Calculated properties

According to r2SCAN+U, BaRuO3 (barium ruthenium trioxide) [No. 33] has a shear modulus of elasticity of 31 GPa and an E-modulus of 82 GPa.
According to AM05, Ni replacing Co in Y2CoZn [No. 225] (1 out of 8) has a DOS within ~0.4 eV of E_F of 0.759 states/eV per atom.
According to r²SCAN, Zn2Al2Sn [No. 139] has an unscreened Drude plasma energy of 8.72 eV, a minimum principal-axis bare plasma energy ħω_p,min of 7.61 eV, a position of the lowest plasmon resonance of 13.50 eV, a quasi-static Q_LSPR (−ε_1/ε_2) at 633 nm of 0.97, a solar absorptance at zero transmittance of 17 % and a luminous transmittance T_lum for a 10 nm thin film of 9 %.
At the r2SCAN+rVV10 level, a monoclinic MoTe2(001)/TiW(110) [bcc (110)] stack shows a work of separation W_sep of 1.72 J m-2, a minimum atom–atom distance between film and substrate of 2.70 angstrom and a work function of MoTe2 minus that of TiW of -0.0495 eV.
According to r²SCAN, the tin 3d core state in ottemannite ditin trisulfide [No. 62] (reference: white tin, in space group 141) has a BE relative to the VBM of 485.76 eV, a binding energy shift ΔE_B of 0.86 eV, an initial-state contribution to the core-level shift of -0.09 eV and a core-hole screening contribution to the binding energy shift of 0.95 eV.
According to r2SCAN+SOC, AgMgF6 [No. 2] has an Ag orbital moment for magnetization along [−0.66 1 −0.65] of 0.006 Bohr magnetons and an Ag orbital moment for magnetization along [1 0 −0.81] of 0.073 Bohr magnetons.
At the r2SCAN with HSE06 band edges level, Li replacing Zn in Mg2ZnP2 [No. 156] shows an acceptor ionization energy (0/-1) of 0.01 eV and an acceptor level (0/-1) below E_c of 1.64 eV.
According to r²SCAN, CaCoOS [No. 186] has a square root of the per-axis mean-square displacement (MSD) of Ca at 0 K of 0.051 angstrom, a square root of the per-axis mean-square displacement (MSD) of Co at 0 K of 0.045 angstrom, a square root of the per-axis mean-square displacement (MSD) of O at 0 K of 0.059 angstrom and a square root of the per-axis mean-square displacement (MSD) of S at 0 K of 0.051 angstrom.
At the r²SCAN level, the (110) surface of BaIrO2 [Cmcm] (ending in Ba over O) shows a displacement of surface barium atoms away from the middle of the slab of -0.24 angstrom.
At the r²SCAN level, Ba3In2Sn2 [Immm] shows a spectral extent of optical hyperbolicity of 0.26 eV and an average interband dielectric loss factor ε″ over the 800–2500 nm band of 11.
According to r²SCAN, LaAcSn6 [No. 123] has a calculated energy band gap of 0.0 eV.
At the r²SCAN level, Ba3In4Sn4 [No. 71] (remark: elastically unstable) shows a stiffness coefficient c11 of 59.6 GPa, a stiffness coefficient c12 of 31.2 GPa, a stiffness coefficient c13 of 24.1 GPa, a stiffness coefficient c22 of 51.2 GPa, a stiffness coefficient c23 of 23.6 GPa and a stiffness coefficient c33 of 60.4 GPa.
According to r²SCAN, CuZnCr4S8 [No. 216] has a magnetisation μ_0M of 0.53 T and a Fermi-level spin polarization of 95 %.
At the r²SCAN level, CaPd2Au5 [No. 55] shows a plasma energy ħω_p of 4.76 eV, a v_F,rms of 8.05 ×10⁵ m/s, a ρ_0 × λ of 18.6 ×10⁻¹⁶ Ω m², an ω_p,min of 4.34 eV, a largest principal plasma frequency of 4.99 eV and a best-axis ρλ of 16.6 ×10⁻¹⁶ Ω m².
At the r2SCAN shifted to the HSE06 gap level, paraelectric barium monoaluminate shows a refractive index n (λ → ∞) of 1.66, a clamped-ion dielectric permittivity ε(∞) of 2.76, a refractive index at a wavelength of 589 nm of 1.68, an optical birefringence (λ → ∞) of 0.005, a birefringence at a wavelength of 589 nm of 0.005 and a reciprocal dispersive power of 57. In experiments on BaAl2O4 (P63), the refractive index is 1.683 (at 589 nm).
At the r2SCAN+U level, NaLuFeO3 [Cmcm] shows a density-of-states mass m_d* for holes of 27 m0, an effective density of states at the valence band edge at 300 K of 3.5e+21 cm⁻³ and an energy offset ΔE to the next same-spin valence band of 0.00 eV.
According to PET-OMat-S (machine-learned potential), PbO (lead monoxide) [No. 225] (in the unit cell of BaO) has a bulk modulus K of 36 GPa. Measurements on unstrained PbO (phase not stated) find a bulk modulus of 23.1 GPa.
According to r2SCAN+rVV10, P63mc MoN(10-10) on P-4m2 InGaP2(001) [zincblende (100)] (remark: this method failed a lab check: work of separation) has a work of separation W_sep of 2.05 J m-2.
According to r²SCAN, a (3 3 1)-oriented pyrochlore lanthanum stannate surface (remark: may be polar) has a surface energy of 1.4 J m-2.
According to GGA-PBEsol, BePbN2 [No. 122] has a calculated energy band gap of 0.2 eV.
At the r²SCAN level, Li2ZnBr4 [Pnma] shows an energy separation ΔE to the next valence band of 0.00 eV.
At the r²SCAN level, Na2ZnSi [Cmcm] shows a CIE 1976 lightness of 76, a colour parameter a* of -3, a colour coordinate b* of -2 and a C* value in CIELAB color space of 4.
According to r2SCAN+rVV10, Cs2GeBr2Cl4 [No. 139] has an electron band mass of 0.54 m0.
At the HSE06 level, BeZnGe2Bi4 [I-4] shows a formation energy of 0.2 eV atom⁻¹.
According to r²SCAN, ordered YSe0.5S0.5 [No. 166] has a bulk modulus K of 88 GPa.
According to r2SCAN+rVV10, a RhTe(10-11)/Ca4As2O(101) stack (remark: this method failed a lab check: work of separation) has a work of separation W_sep of 1.13 J m-2.
At the r²SCAN level, NiRu2Rh2 [No. 15] shows a formation energy of 0.1 eV atom⁻¹.
At the r²SCAN level, a neutral C vacancy defect (site 7 of 8) in HfTa3V4C8 [No. 6] (simulation box of 32 atoms) shows an average outward displacement of the defect's nearest neighbors of 0.073 angstrom and a maximum host-atom displacement of 0.137 angstrom.
According to r²SCAN, LaAg(SeO4)2 [No. 2] has a shear modulus of elasticity of 19.4 GPa, an E-modulus of 52.3 GPa, a Poisson's coefficient ν of 0.35, a density ρ of 5.03 g/cm3, an incompressibility K of 52.7 GPa and a Ranganathan–Ostoja-Starzewski anisotropy index of 2.4.
At the r²SCAN level, YNiRhSi2 [I-4m2] shows a ⟨V_Bader⟩(Y) of 14.4 Å3, a ⟨V_Bader⟩(Ni) of 13.6 Å3, a ⟨V_Bader⟩(Rh) of 19.5 Å3 and a ⟨V_Bader⟩(Si) of 15.1 Å3.
According to r²SCAN, La6ZnSn2 [No. 189] has a formation energy of -0.6 eV atom⁻¹.
At the r²SCAN level, KCa2Fe4As4F2 [No. 139] shows a mean Bader charge on potassium atoms of 0.80 e, a mean Bader charge on calcium atoms of 1.59 e, a mean Bader charge on iron atoms of 0.53 e, a mean Bader charge on arsenic atoms of -1.09 e and a mean Bader charge on fluorine atoms of -0.86 e.